{"formula": "In6N2P3As", "sg": "P3m1, trigonal", "xc": "r2SCAN meta-GGA", "unit cell volume [Å³]": 270.5, "number of atoms in the cell": 12}
{"formula": "Sn10Ca3Sr3", "sg": "C2, monoclinic", "xc": "DFT (PBEsol)", "unit cell volume [Å³]": 923.4, "number of formula units Z": 2}